Formula & Space group & Case & Theory & Remark & Result \\
\hline
RhRu$_{3}$Ni$_{2}$ & Pm & - & PBEsol+DMFT & - & electronic specific heat coefficient C$_{el}$/T 22.362 mJ/(mol K²) \\
TiReCo$_{4}$ & F$\bar{4}$3m & in the TiMnCo$_{4}$ lattice & PBEsol+DMFT & - & electronic specific heat coefficient C$_{el}$/T 40.986 mJ/(mol K²) \\
HfTi$_{3}$CrN$_{4}$ & Cm & - & PBEsol+DMFT & - & electronic specific heat coefficient C$_{el}$/T 16.605 mJ/(mol K²) \\
half-Heusler ZrNiBi & - & - & r2SCAN & - & Cv (T = 50 K) 30.0 J/(mol K); Cv (T = 100 K) 55.8 J/(mol K); Cv (T = 200 K) 69.0 J/(mol K); Cv (T = 298 K) 72.3 J/(mol K); Cv (T = 600 K) 74.1 J/(mol K); Cv (T = 1000 K) 74.7 J/(mol K) \\
amorphous 56.8HfO$_{2}$–23.5Al$_{2}$O$_{3}$–19.8SiO$_{2}$ (mol%) & - & - & r²SCAN+rVV10 & a learned potential made the glass & vibrational contribution to the entropy at 300 K 2.01 k_B per atom; vibrational zero-point energy 82.0 meV/atom \\
Ir$_{4}$Co(0001) surface & R$\bar{3}$m & 10.8-Å-thick slab & PBEsol+DMFT & - & electronic specific heat coefficient C$_{el}$/T 23.270 mJ/(mol K²) \\
IrCo$_{3}$ & Imm2 & (001) plane strained biaxially by +0.8% & PBEsol+DMFT & - & electronic specific heat coefficient C$_{el}$/T 46.08 mJ/(mol K²) \\
Ni$_{3}$Ga$_{7}$ with 3/14 substitution of Ga atoms by Zn & - & - & r2SCAN & it fails the test of stability & volumetric change from elements to compound -8.25 %; formation energy (E$_{form}$) -0.241 eV/atom; signed distance to the convex hull of competing phases (negative if stable) 0.079 eV/atom \\
CoNb2Se6 & C2/m & - & r²SCAN+rVV10 & - & ΔE$_{hull}$ 60 meV/atom; atomisation energy per atom 4.59 eV/atom; N(E$_{F}$) 0.13 per eV per atom; γ$_{band}$ 2.70 mJ/(mol K²); density 6.07 g/cm3 \\
TiSi$_{3}$C$_{4}$ & P$\bar{4}$m2 & - & PBEsol & - & lowest ω$_{opt}$(Γ) (< 0 if imaginary) 175.3 cm^-1; average linear CTE at 300 K 2.341 ×10⁻⁶ K⁻¹; thermodynamic Grüneisen parameter γ$_{th}$ at 300 K 0.633; molar heat capacity at constant pressure and 300 K 120.16 J/(mol K); S_298.15 85.84 J/(mol K) \\
V$_{6}$AlN & R$\bar{3}$ & - & PBEsol+DMFT & - & electronic specific heat coefficient C$_{el}$/T 26.680 mJ/(mol K²) \\
Sc$_{10}$Sn$_{3}$As$_{3}$ & P$\bar{6}$2m & - & r2SCAN & - & ΔE$_{hull}$ 48 meV/atom; atomisation energy per atom 4.62 eV/atom; N(E$_{F}$) 0.63 per eV per atom; γ$_{band}$ 24.0 mJ/(mol K²); density 4.99 g/cm3; energy of formation including the spin-orbit interaction -0.951 eV/atom \\
FeIBr$_{5}$ & C2/c & - & r²SCAN+U+rVV10 & - & ΔE$_{hull}$ 109 meV/atom; N(E$_{F}$) 0.23 per eV per atom; γ$_{band}$ 3.85 mJ/(mol K²); density 4.06 g/cm3; energy of formation including the spin-orbit interaction -0.292 eV/atom \\
Ta$_{2}$NbRe$_{4}$ & C2/m & - & PBEsol+DMFT & - & electronic specific heat coefficient C$_{el}$/T 10.857 mJ/(mol K²) \\
Co8SiGe & P4/m & - & PBEsol+DMFT & - & electronic specific heat coefficient C$_{el}$/T 83.03 mJ/(mol K²) \\
Ir$_{2}$HfGa & I4/mmm & - & r2SCAN & - & ΔE$_{hull}$ 0.0 meV/atom; atomisation energy per atom 6.74 eV/atom; N(E$_{F}$) 0.20 per eV per atom; γ$_{band}$ 1.92 mJ/(mol K²); density 16.86 g/cm3; energy of formation including the spin-orbit interaction -0.864 eV/atom \\